DFT results

* cubic FeIn₄ [Im3̄m]: r2SCAN cell volume per atom 23.6 Å3/atom
* trigonal Cu₄Ag₃Sn₃ [P3m1], under biaxial strain of -4.5% in the (0001) plane: r2SCAN (0001) out-of-plane strain 5.718 %
* orthorhombic Sc₂Zn₂Al [Immm]: r2SCAN volume-normalised absorption cross-section of a small spherical particle in water over 400–700 nm 25 μm²/μm³, volume-normalised absorption cross-section of a small spherical particle in water over 700–1350 nm 5.8 μm²/μm³
* trigonal Sc₂GaF₉ [P3̄m1], electrons: r2SCAN+SOC (remark: The electrons are so heavy that they may hop rather than move in bands, which the calculation assumes) (PF/τ)_max (300 K) 27 ×10¹⁰ W/(m K² s), (PF/τ)_max (600 K) 34 ×10¹⁰ W/(m K² s), (PF/τ)_max (900 K) 35 ×10¹⁰ W/(m K² s)